According to DFT-r2SCAN, Ra₂CmSbO₆ (Fm3̄m) has a CBM effective mass of 0.34 mₑ. According to DFT-PBEsol, Al₂CO (R3̄m) has a CBM effective mass of 0.28 mₑ. At the DFT-r2SCAN level, KBS2O8 (P4/ncc) shows a CBM effective mass of 0.60 mₑ. At the r2SCAN+rVV10 level, Br₆FrTa (C2/c) shows a CBM effective mass of 2.60 mₑ. At the DFT-r2SCAN level, AgBO₆Si₂ (C2/c) shows a CBM effective mass of 0.62 mₑ. At the r2SCAN+U level, Ba₂O₆VZr (I4/mmm) shows a CBM effective mass of 0.94 mₑ. According to DFT-r2SCAN, GaAl3N4 (Pmn21) has a CBM effective mass of 0.30 mₑ. At the DFT-PBEsol level, F₆FrOs (R3̄) (remark: doubtful) shows a CBM effective mass of 5.65 mₑ. At the r2SCAN+rVV10 level, LiPdPaS3 (Cmcm) shows a CBM effective mass of 9.80 mₑ. At the r2SCAN+U+rVV10 level, Mn2I3Br (P3m1) shows a CBM effective mass of 1.20 mₑ. At the DFT-r2SCAN level, CuKS₃Ti (P2₁/m) shows a CBM effective mass of 1.30 mₑ. According to r2SCAN+rVV10, RbCuPaS3 (Cmcm) has a CBM effective mass of 6.00 mₑ.